Simulation summary

Within r2SCAN+rVV10, PbPtF8 (P-1, no. 2) is found to have a M_tot of 0.00 μB per formula unit.
Within r2SCAN, CaMg2F6 (P-31m, no. 162) is found to have a M_tot of 0.00 μB per formula unit.
Within r2SCAN+rVV10, YAuTe2 (P-421m) is found to have a M_tot of 0.00 μB per formula unit.
Ti8V3CrIr4 (Pm-3m, no. 221) was studied in WC (remark: another spin order may be lower), where its M_tot equals 4.63 μB per formula unit.
BaNb2O3(PO4)2 (R32, no. 155) was studied in r2SCAN, where its M_tot equals 0.00 μB per formula unit.
Within r2SCAN, Ga2MoO6 (P42/mnm, no. 136) is found to have a M_tot of 0.00 μB per formula unit.
Within PBEsol, Co2PdNi (P-6m2) (remark: another spin order may be lower) is found to have a M_tot of 4.56 μB per formula unit.
Within r2SCAN, HfRhSb (P63mc) is found to have a M_tot of 0.00 μB per formula unit.
Within r2SCAN+U, Li2UO3 (Cmmm) is found to have a M_tot of 0.00 μB per formula unit.
Within SCAN, Fe2CoNi (P-6m2, no. 187) (remark: another spin order may be lower) is found to have a M_tot of 7.77 μB per formula unit.
Within HSE03, Mn2Co2Pd2GaAl (P-4m2, no. 115) is found to have a M_tot of 11.32 μB per formula unit.
Within r2SCAN, Li2HfV2O5 (C2/m, no. 12) is found to have a M_tot of 0.00 μB per formula unit.
Within revPBE+D3, h-lutetium manganite (P63cm, no. 185) is found to have a M_tot of 1.33 μB per formula unit.
CaScO(BO3) (Pnma, no. 62) was studied in r2SCAN, where its M_tot equals 0.00 μB per formula unit.
BaMn3O6 (C2/m, no. 12) was studied in r2SCAN, where its M_tot equals 3.88 μB per formula unit.
Y2Ge (R-3, no. 148) was studied in r2SCAN (remark: the magnetic order is undecided), where its M_tot equals 0.1 μB per formula unit.